Simulation summary

- Ba2Au5Ga4 in Fmmm: r²SCAN plasma energy 4.39 eV, v_F,rms 6.43 ×10⁵ m/s, ρ_0 × λ 17.1 ×10⁻¹⁶ Ω m², minimum unscreened plasma frequency 3.39 eV, ħω_p (max) 5.32 eV, best-axis ρλ 12.8 ×10⁻¹⁶ Ω m²
- Ca2PtZn in P4/mmm: r²SCAN plasma energy 5.64 eV, v_F,rms 7.50 ×10⁵ m/s, ρ_0 × λ 12.3 ×10⁻¹⁶ Ω m², minimum unscreened plasma frequency 5.34 eV, ħω_p (max) 6.20 eV, best-axis ρλ 10.1 ×10⁻¹⁶ Ω m²
- Nb6InSn in Amm2: r²SCAN plasma energy 2.97 eV, v_F,rms 2.96 ×10⁵ m/s, ρ_0 × λ 17.9 ×10⁻¹⁶ Ω m², minimum unscreened plasma frequency 2.34 eV, ħω_p (max) 3.57 eV, best-axis ρλ 13.0 ×10⁻¹⁶ Ω m²
- delta-Cu7In3: r²SCAN plasma energy 4.79 eV, v_F,rms 7.47 ×10⁵ m/s, ρ_0 × λ 17.2 ×10⁻¹⁶ Ω m², minimum unscreened plasma frequency 4.29 eV, ħω_p (max) 5.17 eV, best-axis ρλ 15.3 ×10⁻¹⁶ Ω m²
- Zr3Se in I-4: r²SCAN plasma energy 1.50 eV, v_F,rms 1.59 ×10⁵ m/s, ρ_0 × λ 38.4 ×10⁻¹⁶ Ω m², minimum unscreened plasma frequency 1.34 eV, ħω_p (max) 1.57 eV, best-axis ρλ 36.0 ×10⁻¹⁶ Ω m²
- UCoSiC in P4/nmm: r²SCAN plasma energy 0.52 eV, v_F,rms 1.49 ×10⁵ m/s, ρ_0 × λ 320 ×10⁻¹⁶ Ω m², minimum unscreened plasma frequency 0.37 eV, ħω_p (max) 0.59 eV, best-axis ρλ 285 ×10⁻¹⁶ Ω m²
- LaPdAgAu in R3m: r²SCAN plasma energy 4.18 eV, v_F,rms 6.36 ×10⁵ m/s, ρ_0 × λ 18.6 ×10⁻¹⁶ Ω m², minimum unscreened plasma frequency 2.90 eV, ħω_p (max) 4.69 eV, best-axis ρλ 15.2 ×10⁻¹⁶ Ω m²
- Hf2Pd9Cu in P4/mmm: r²SCAN plasma energy 3.77 eV, v_F,rms 3.98 ×10⁵ m/s, ρ_0 × λ 16.9 ×10⁻¹⁶ Ω m², minimum unscreened plasma frequency 2.10 eV, ħω_p (max) 4.38 eV, best-axis ρλ 13.5 ×10⁻¹⁶ Ω m²